We ran r2SCAN with spin–orbit coupling on Ba4H4ICl3 [P4mm, No. 99] and found that its valence-band spin-splitting energy is 0.00 meV and its spin-splitting energy ΔE (CB) is 0.00 meV. When KAlPH [P63mc, No. 186] is calculated with r2SCAN with spin–orbit coupling, the valence-band spin-splitting energy is 0.00 meV and the spin-splitting energy ΔE (CB) is 0.00 meV. When WP4O13 [P-1, No. 2] is calculated with r2SCAN with spin–orbit coupling, the valence-band spin-splitting energy is 0.00 meV, the valence-band spin-splitting constant is 0.00 eV Å, the spin-splitting energy ΔE (CB) is 0.00 meV and the conduction-band spin-splitting coefficient α is 0.00 eV Å. We ran r2SCAN with spin–orbit coupling on β-CdP2O6 and found that its valence-band spin-splitting energy is 1 meV and its spin-splitting energy ΔE (CB) is 0.00 meV. We ran r2SCAN with spin–orbit coupling on indium tungsten oxide (In2WO6) [P42/mnm, No. 136] and found that its valence-band spin-splitting energy is 0.00 meV, its valence-band spin-splitting constant is 0.00 eV Å, its spin-splitting energy ΔE (CB) is 0.00 meV and its conduction-band spin-splitting coefficient α is 0.00 eV Å. We ran r2SCAN with spin–orbit coupling on C9H27Si3Sn [R32, No. 155] and found that its valence-band spin-splitting energy is 0.00 meV and its spin-splitting energy ΔE (CB) is 0.00 meV. We ran r2SCAN with spin–orbit coupling on thallium thorium fluoride (Tl3ThF7) [Cmcm, No. 63] and found that its valence-band spin-splitting energy is 0.00 meV, its valence-band spin-splitting constant is 0.00 eV Å, its spin-splitting energy ΔE (CB) is 0.00 meV and its conduction-band spin-splitting coefficient α is 0.00 eV Å. When Ag3CuSe2 [I4132] is calculated with r2SCAN with spin–orbit coupling, the valence-band spin-splitting energy is 4 meV and the spin-splitting energy ΔE (CB) is 0.00 meV. We ran r2SCAN with spin–orbit coupling on sodium silver aluminum sulfide (NaAgAl2S4) [I-42m, No. 121] and found that its valence-band spin-splitting energy is 0.00 meV and its spin-splitting energy ΔE (CB) is 0.00 meV. We ran r2SCAN with spin–orbit coupling on C8H16CuIN2 [C2221, No. 20] and found that its valence-band spin-splitting energy is 0.00 meV and its spin-splitting energy ΔE (CB) is 0.00 meV. We ran r2SCAN with spin–orbit coupling on K2ZnGeF6 [R-3, No. 148] and found that its valence-band spin-splitting energy is 0.00 meV, its valence-band spin-splitting constant is 0.00 eV Å, its spin-splitting energy ΔE (CB) is 0.00 meV and its conduction-band spin-splitting coefficient α is 0.00 eV Å. We ran r2SCAN with spin–orbit coupling on magnesium molybdenum oxide (MgMoO4) [C2/c, No. 15] and found that its valence-band spin-splitting energy is 0.00 meV, its valence-band spin-splitting constant is 0.00 eV Å, its spin-splitting energy ΔE (CB) is 0.00 meV and its conduction-band spin-splitting coefficient α is 0.00 eV Å. We ran r2SCAN with spin–orbit coupling on Rb2NaCaCl5 [Cmcm] and found that its valence-band spin-splitting energy is 0.00 meV, its valence-band spin-splitting constant is 0.00 eV Å, its spin-splitting energy ΔE (CB) is 0.00 meV and its conduction-band spin-splitting coefficient α is 0.00 eV Å. When KTe3O6F [R-3, No. 148] is calculated with r2SCAN with spin–orbit coupling, the valence-band spin-splitting energy is 0.00 meV, the valence-band spin-splitting constant is 0.00 eV Å, the spin-splitting energy ΔE (CB) is 0.00 meV and the conduction-band spin-splitting coefficient α is 0.00 eV Å. When calcium gallium arsenide (Ca3GaAs3) [P63/m, No. 176] is calculated with r2SCAN with spin–orbit coupling, the valence-band spin-splitting energy is 0.00 meV, the valence-band spin-splitting constant is 0.00 eV Å, the spin-splitting energy ΔE (CB) is 0.00 meV and the conduction-band spin-splitting coefficient α is 0.00 eV Å. When Na3I2Br [Immm, No. 71] is calculated with r2SCAN with spin–orbit coupling, the valence-band spin-splitting energy is 0.00 meV, the valence-band spin-splitting constant is 0.00 eV Å, the spin-splitting energy ΔE (CB) is 0.00 meV and the conduction-band spin-splitting coefficient α is 0.00 eV Å. We ran r2SCAN with spin–orbit coupling on FrRh(SO4)2 [P-1, No. 2] and found that its valence-band spin-splitting energy is 0.00 meV, its valence-band spin-splitting constant is 0.00 eV Å, its spin-splitting energy ΔE (CB) is 0.00 meV and its conduction-band spin-splitting coefficient α is 0.00 eV Å. We ran r2SCAN with spin–orbit coupling on barium gold telluride (BaAu2Te2) [Pnma, No. 62] and found that its valence-band spin-splitting energy is 0.00 meV, its valence-band spin-splitting constant is 0.00 eV Å, its spin-splitting energy ΔE (CB) is 0.00 meV and its conduction-band spin-splitting coefficient α is 0.00 eV Å. We ran r2SCAN with spin–orbit coupling on Rb2LaNb2O7Cl [P4/mmm, No. 123] and found that its valence-band spin-splitting energy is 0.00 meV, its valence-band spin-splitting constant is 0.00 eV Å, its spin-splitting energy ΔE (CB) is 0.00 meV and its conduction-band spin-splitting coefficient α is 0.00 eV Å. We ran r2SCAN with spin–orbit coupling on FrLa3F10 [Fm-3m] and found that its valence-band spin-splitting energy is 0.00 meV, its valence-band spin-splitting constant is 0.00 eV Å, its spin-splitting energy ΔE (CB) is 0.00 meV and its conduction-band spin-splitting coefficient α is 0.00 eV Å. We ran r2SCAN with spin–orbit coupling on C16H32N4O8S2 [P-1, No. 2] and found that its valence-band spin-splitting energy is 0.00 meV, its valence-band spin-splitting constant is 0.00 eV Å, its spin-splitting energy ΔE (CB) is 0.00 meV and its conduction-band spin-splitting coefficient α is 0.00 eV Å. When potassium thallium barium fluoride (KTlBaF6) [P-31c, No. 163] is calculated with r2SCAN with spin–orbit coupling, the valence-band spin-splitting energy is 0.00 meV, the valence-band spin-splitting constant is 0.00 eV Å, the spin-splitting energy ΔE (CB) is 0.00 meV and the conduction-band spin-splitting coefficient α is 0.00 eV Å. When NaLaTeS [R-3m, No. 166] is calculated with r2SCAN with spin–orbit coupling, the valence-band spin-splitting energy is 0.00 meV, the valence-band spin-splitting constant is 0.00 eV Å, the spin-splitting energy ΔE (CB) is 0.00 meV and the conduction-band spin-splitting coefficient α is 0.00 eV Å. When KInSiF6 [P312, No. 149] is calculated with r2SCAN with spin–orbit coupling, the valence-band spin-splitting energy is 4 meV and the spin-splitting energy ΔE (CB) is 0.00 meV. When Ag2PdCl2F2 [Cmce] is calculated with r2SCAN with spin–orbit coupling, the valence-band spin-splitting energy is 0.00 meV, the valence-band spin-splitting constant is 0.00 eV Å, the spin-splitting energy ΔE (CB) is 0.00 meV and the conduction-band spin-splitting coefficient α is 0.00 eV Å. We ran r2SCAN with spin–orbit coupling on sodium silver bismuth bromide (Na2AgBiBr6) [R3, No. 146] and found that its valence-band spin-splitting energy is 0.00 meV, its valence-band spin-splitting constant is 0.12 eV Å, its spin-splitting energy ΔE (CB) is 6 meV and its conduction-band spin-splitting coefficient α is 0.11 eV Å. We ran r2SCAN with spin–orbit coupling on Fr3(B12H12)Br [R-3m, No. 166] and found that its valence-band spin-splitting energy is 0.00 meV, its valence-band spin-splitting constant is 0.00 eV Å, its spin-splitting energy ΔE (CB) is 0.00 meV and its conduction-band spin-splitting coefficient α is 0.00 eV Å. When Rb2HfBr4F2 [C2/m, No. 12] is calculated with r2SCAN with spin–orbit coupling, the valence-band spin-splitting energy is 0.00 meV, the valence-band spin-splitting constant is 0.00 eV Å, the spin-splitting energy ΔE (CB) is 0.00 meV and the conduction-band spin-splitting coefficient α is 0.00 eV Å. When KY(CN2)2 [Pbcn, No. 60] is calculated with r2SCAN with spin–orbit coupling, the valence-band spin-splitting energy is 0.00 meV, the valence-band spin-splitting constant is 0.00 eV Å, the spin-splitting energy ΔE (CB) is 0.00 meV and the conduction-band spin-splitting coefficient α is 0.00 eV Å. When C7H7BrO [P21, No. 4] is calculated with r2SCAN with spin–orbit coupling, the valence-band spin-splitting energy is 16 meV, the valence-band spin-splitting constant is 0.28 eV Å and the spin-splitting energy ΔE (CB) is 0.00 meV. We ran r2SCAN with spin–orbit coupling on C11H10N2O4 [P-1, No. 2] and found that its valence-band spin-splitting energy is 0.00 meV, its valence-band spin-splitting constant is 0.00 eV Å, its spin-splitting energy ΔE (CB) is 0.00 meV and its conduction-band spin-splitting coefficient α is 0.00 eV Å. We ran r2SCAN with spin–orbit coupling on RaTl2Po2 [R-3m, No. 166] and found that its valence-band spin-splitting energy is 0.00 meV, its valence-band spin-splitting constant is 0.00 eV Å, its spin-splitting energy ΔE (CB) is 0.00 meV and its conduction-band spin-splitting coefficient α is 0.00 eV Å.